{"compound": "Mn4CrSe8", "space_group": "R-3m", "system": "Cd substituting for Mn (site 1 of 2), 1 in 8", "method": "DFT-PBEsol", "density of states N(E) averaged over approximately E_F ± 0.4 eV [states/eV per atom]": 0.541, "spin polarization near the Fermi level [%]": -22.74, "total magnetic moment per cell [Bohr magnetons]": 27.99, "maximum atom-resolved spin moment [Bohr magnetons]": 3.978}